CaMn4Fe3O12 (Im-3); r²SCAN; unit cell volume (40 atoms) 389.2 Å³; volume per atom 9.730 Å³
CsMn2O3 (R-3m); PBE+U; conventional cell volume (hexagonal axes, 36 atoms) 705.2 Å³
BaSr2Ru3O9 (P4/mmm); SevenNet-0 (machine-learned potential); conventional cell volume 193.3 Å³; number of atoms in the cell 15
Ir3Al5 (P2/m); rev-vdW-DF2; cell volume 127.9 Å³; number of formula units Z 1; volume per atom 15.99 Å³
TaN (P63/mmc); PET-MAD-S 1.6 (machine-learned potential); conventional cell volume 42.98 Å³; number of atoms in the cell 4
Cs13Fe2O5 (P2); r²SCAN; volume of the unit cell (40 atoms) 2452 Å³; volume per atom 61.29 Å³
ordered NiTe0.5S1.5 (P21); r²SCAN+rVV10; unit cell volume 205.0 Å³; number of atoms in the cell 12
Mg3ZnSe3Te (Pm); SCAN+rVV10; volume of the unit cell 212.6 Å³; number of formula units Z 1
Y2ZrBi2Se (P63/mmc); r²SCAN; cell volume V (12 atoms) 329.6 Å³
ordered Zr0.5Ti0.5O2 (P2/c); r²SCAN; conventional cell volume (12 atoms) 127.2 Å³
Ca4PAsI2 (C2/m); GGA-PBE; cell volume (16 atoms) 492.8 Å³; volume per atom 30.80 Å³
ErCo3B2 (P6/mmm); GGA-PBEsol; cell volume V (6 atoms) 62.41 Å³; volume per atom 10.40 Å³
SiC (silicon carbide) (P63/mmc); GFN1-xTB (tight binding); cell volume (Z = 2) 38.25 Å³
Ta2TiC3 (I4/mmm); vdW-DF2; unit cell volume (12 atoms) 138.0 Å³; volume per atom 11.50 Å³
Y4Cu4O4Se3S (I4mm); r²SCAN; unit-cell volume (Z = 2) 514.4 Å³; volume per atom 16.08 Å³
Ag2MgSnSe4 (I-42m); r²SCAN+rVV10; cell volume V (Z = 2) 431.5 Å³; volume per atom 26.97 Å³
HfGeSi2O8 (I-4m2); GGA-PBE; cell volume V (Z = 2) 249.5 Å³; volume per atom 10.40 Å³
TiTaSi4 (F222); GGA-PBE; cell volume V (24 atoms) 347.2 Å³
Li2Mo2O7 (lithium dimolybdate) (P-1); r²SCAN+rVV10; cell volume V 138.8 Å³; number of atoms in the cell 11
Y2Ge2O7 (yttrium pyrogermanate) (C2/m); r²SCAN; volume of the conventional unit cell (Z = 2) 310.2 Å³
Cs2Ag2GeTe4 (Ibam); r²SCAN+rVV10; cell volume V 1258 Å³; number of atoms in the cell 36
Ca2ScBiSn2O9 (Cmmm); MACE-MPA-0 (machine-learned potential); conventional cell volume 407.2 Å³; number of formula units Z 2
Y3ZrAl8 (R3m); r²SCAN; cell volume V (hexagonal axes, 36 atoms) 701.6 Å³; volume per atom 19.49 Å³
MgScNiCu (F-43m); GGA-PBEsol; unit cell volume 240.7 Å³; number of formula units Z 4